Computed values

| Crystal | Symmetry | Method | Result | lab value |
|---|---|---|---|---|
| La2SnO | No. 129 | r²SCAN+rVV10 | modulus of elasticity in shear 32 GPa; Young modulus 85 GPa | - |
| DyIrSi | No. 62 | DFT (r2SCAN) | modulus of elasticity in shear 78.4 GPa; Young modulus 201 GPa; Poisson ratio (ν) 0.28; calculated density 11.9 g/cm³; incompressibility K 155 GPa; universal anisotropy 0.74 | - |
| YZn3 | No. 59 | DFT (r2SCAN) | modulus of elasticity in shear 41.8 GPa; Young modulus 107 GPa; Poisson ratio (ν) 0.28; calculated density 6.42 g/cm³; incompressibility K 79.9 GPa; universal anisotropy 0.96 | - |
| Y4AsP2 | Cmcm | DFT (r2SCAN) | modulus of elasticity in shear 45.4 GPa; Young modulus 114 GPa; Poisson ratio (ν) 0.26; calculated density 4.74 g/cm³; incompressibility K 79.7 GPa; universal anisotropy 0.25 | - |
| HfZrNi4Al2 | No. 187 | DFT (r2SCAN) | modulus of elasticity in shear 69.4 GPa; Young modulus 183 GPa; Poisson ratio (ν) 0.32; calculated density 8.09 g/cm³; incompressibility K 165 GPa; universal anisotropy 0.03 | - |
| MgNiSn2 | No. 63 | DFT (r2SCAN) | modulus of elasticity in shear 20.2 GPa; Young modulus 55.7 GPa; Poisson ratio (ν) 0.38; calculated density 6.74 g/cm³; incompressibility K 77.4 GPa; universal anisotropy 2.6 | - |
| Sr2Cu3O5 | No. 65 | r²SCAN+U | modulus of elasticity in shear 57 GPa; Young modulus 148 GPa | - |
| Ba3In2O5Cl2 | No. 139 | DFT (r2SCAN) | modulus of elasticity in shear 36 GPa; Young modulus 93 GPa | - |
| TiPdP | No. 62 | DFT (r2SCAN) | modulus of elasticity in shear 67.7 GPa; Young modulus 179 GPa; Poisson ratio (ν) 0.32; calculated density 7.13 g/cm³; incompressibility K 170 GPa; universal anisotropy 0.49 | - |
| Cs2AgBiBr6 double perovskite | - | r²SCAN+rVV10 | modulus of elasticity in shear 11.0 GPa; Young modulus 29.1 GPa; Poisson ratio (ν) 0.33; calculated density 4.97 g/cm³; incompressibility K 27.8 GPa; universal anisotropy 0.48 | Young's modulus 22.6 GPa, bulk modulus 27.3 GPa |
| C36 TiCo2 | No. 194 | DFT (r2SCAN) | modulus of elasticity in shear 62 GPa | - |
| ScMoAl2 | Immm | DFT (r2SCAN) | modulus of elasticity in shear 73.5 GPa; Young modulus 185 GPa; Poisson ratio (ν) 0.26; calculated density 4.86 g/cm³; incompressibility K 129 GPa; universal anisotropy 1.3 | - |
| C4H8AgNO2S | No. 19 | r²SCAN+rVV10 | modulus of elasticity in shear 9.1 GPa; Young modulus 23.9 GPa; Poisson ratio (ν) 0.32; calculated density 2.51 g/cm³; incompressibility K 17.3 GPa; universal anisotropy 3.2 | - |
| Fe3Se4 | No. 12 | DFT (r2SCAN) | modulus of elasticity in shear 15.4 GPa; Young modulus 39.0 GPa; Poisson ratio (ν) 0.27; calculated density 5.58 g/cm³; incompressibility K 18.6 GPa; universal anisotropy 7.1 | density 6.52 g/cm³ (monoclinic, pseudo NiAs type, powder, 293 K, X-ray density from cell, neutron diffraction) |
| MgMnSe2 | No. 160 | r²SCAN+rVV10 | modulus of elasticity in shear 15.6 GPa; Young modulus 42.7 GPa; Poisson ratio (ν) 0.37; calculated density 3.88 g/cm³; incompressibility K 52.7 GPa; universal anisotropy 1.1 | - |
| Zr4Ir | No. 87 | DFT (r2SCAN) | modulus of elasticity in shear 46.6 GPa; Young modulus 123 GPa; Poisson ratio (ν) 0.32; calculated density 8.88 g/cm³; incompressibility K 115 GPa; universal anisotropy 0.44 | - |
| Sr3Al2P4 | No. 15 | DFT (r2SCAN) | modulus of elasticity in shear 33.1 GPa; Young modulus 83.0 GPa; Poisson ratio (ν) 0.25; calculated density 3.26 g/cm³; incompressibility K 55.2 GPa; universal anisotropy 0.58 | - |
| Ca2Ni3PtSi4 | No. 115 | DFT (r2SCAN) | modulus of elasticity in shear 57.0 GPa; Young modulus 148 GPa; Poisson ratio (ν) 0.30; calculated density 6.07 g/cm³; incompressibility K 124 GPa; universal anisotropy 0.83 | - |
| SrSn2O3 | No. 62 | DFT (r2SCAN) | modulus of elasticity in shear 20 GPa; Young modulus 53 GPa | - |
| jadeite (NaAlSi2O6) | - | DFT (r2SCAN) | modulus of elasticity in shear 88 GPa; Young modulus 219 GPa | shear modulus 84 GPa (clinopyroxene) |
| Y4PdIn3 | P4/mmm | DFT (r2SCAN) | modulus of elasticity in shear 28.3 GPa; Young modulus 74.6 GPa; Poisson ratio (ν) 0.32; calculated density 6.63 g/cm³; incompressibility K 68.1 GPa; universal anisotropy 1.3 | - |
| Mn2PtSe6 | C2/m | r²SCAN+rVV10 | modulus of elasticity in shear 19.2 GPa; Young modulus 48.9 GPa; Poisson ratio (ν) 0.27; calculated density 6.51 g/cm³; incompressibility K 29.4 GPa; universal anisotropy 5.0 | - |
| C6H8GdNO9S | P-1 | r²SCAN+rVV10 | modulus of elasticity in shear 11.1 GPa; Young modulus 28.9 GPa; Poisson ratio (ν) 0.30; calculated density 2.57 g/cm³; incompressibility K 19.3 GPa; universal anisotropy 8.2 | - |
| Sc2Hf4Ta3 | No. 193 | DFT-PBEsol | modulus of elasticity in shear 59 GPa; Young modulus 152 GPa | - |